DFT results

La4RhIn12 (Im-3m, no. 229) | DFT (r2SCAN) | T_c using a Morel–Anderson pseudopotential μ* of 0.10 0.00 K | T_c using a Morel–Anderson pseudopotential μ* of 0.16 0.00 K
Pt6CuGa (Fm-3m, no. 225) | DFT (r2SCAN) | T_c using a Morel–Anderson pseudopotential μ* of 0.10 3.8 K | T_c using a Morel–Anderson pseudopotential μ* of 0.16 1.9 K
TaV4W (F-43m, no. 216) | DFT (r2SCAN) | T_c using a Morel–Anderson pseudopotential μ* of 0.10 0.00 K | T_c using a Morel–Anderson pseudopotential μ* of 0.16 0.00 K
YRu4B4 (I41/acd, no. 142) | DFT (PBEsol) | T_c using a Morel–Anderson pseudopotential μ* of 0.10 8.7 K | T_c using a Morel–Anderson pseudopotential μ* of 0.16 4.4 K
Ni2AuGe4 (R-3m, no. 166) | PBEsol+SOC | T_c using a Morel–Anderson pseudopotential μ* of 0.10 0.42 K | T_c using a Morel–Anderson pseudopotential μ* of 0.16 0.00 K
Nb4AlC3 (P63/mmc) | DFT (r2SCAN) | T_c using a Morel–Anderson pseudopotential μ* of 0.10 0.86 K | T_c using a Morel–Anderson pseudopotential μ* of 0.16 0.00 K
Mg4RhPtSi2 (P-6m2, no. 187) | DFT (r2SCAN) | T_c using a Morel–Anderson pseudopotential μ* of 0.10 0.00 K | T_c using a Morel–Anderson pseudopotential μ* of 0.16 0.00 K
WMo3 (Fm-3m, no. 225) | DFT (r2SCAN) | T_c using a Morel–Anderson pseudopotential μ* of 0.10 0.53 K | T_c using a Morel–Anderson pseudopotential μ* of 0.16 0.00 K